{"compound": "Sr2Al2Si2PN5", "space_group": "#1", "method": "r²SCAN", "unit cell volume [Å³]": 165.3, "number of atoms in the cell": 12}
{"compound": "TiIrCoRu", "space_group": "#216", "method": "LDA", "remark": "doubtful", "unit cell volume (Z = 4) [Å³]": 211.0}
{"compound": "Sn2(BO3)I", "space_group": "#150", "method": "r²SCAN+rVV10", "unit cell volume (Z = 1) [Å³]": 146.2}
{"compound": "InGa3Al2N6", "space_group": "#115", "method": "PET-OMAD-S (machine-learned potential)", "unit cell volume [Å³]": 140.3, "number of formula units Z": 1, "volume per atom [Å³]": 11.69}
{"compound": "CdAl2S4", "space_group": "R-3m", "method": "HSE06+D3(BJ)", "unit cell volume (hexagonal axes) [Å³]": 433.5, "number of atoms in the cell": 21}
{"compound": "Y2PtGe", "space_group": "#11", "method": "r²SCAN", "unit cell volume [Å³]": 182.8, "number of formula units Z": 2}
{"compound": "Ga3AlP4", "space_group": "Amm2", "method": "LDA", "unit cell volume [Å³]": 316.7, "number of atoms in the cell": 16, "volume per atom [Å³]": 19.79}
{"compound": "Ba3In2O5Cl2", "space_group": "#139", "method": "r²SCAN", "unit cell volume [Å³]": 454.8, "number of formula units Z": 2, "volume per atom [Å³]": 18.95}
{"compound": "Ni2FeF7", "space_group": "#20", "method": "r²SCAN+U", "unit cell volume [Å³]": 452.4, "number of formula units Z": 4}
{"compound": "Hg2SnSiSb4", "space_group": "#82", "method": "HSE06", "unit cell volume [Å³]": 518.3, "number of formula units Z": 2}
{"compound": "cubic LaFeO3", "space_group": "#221", "method": "MACE-MPA-0 (machine-learned potential)", "unit cell volume (Z = 1) [Å³]": 61.73}
{"compound": "HfCu3S4", "space_group": "#215", "method": "HSEsol", "unit cell volume (8 atoms) [Å³]": 168.5}